Computed values

DFT (r2SCAN) run on monoclinic Al3BAsP3 [Cm] finished: average distance between each As atom and its closest neighbour = 2.222 Å, average distance between each P atom and its closest neighbour = 2.106 Å